Computed values

crystal  symmetry  functional  result
BaCaTi2O6  C2/c, No. 15  r²SCAN  electron self-trapping energy 0.83 eV; depth of the self-trapped electron's level 1.92 eV; depth of the level of an electron self-trapped on Ti 1.92 eV
Ca2BiVO6  Cmc21, No. 36  r²SCAN  electron self-trapping energy 0.94 eV; depth of the self-trapped electron's level 1.95 eV; self-trapping energy of an electron on a metal or metalloid 0.94 eV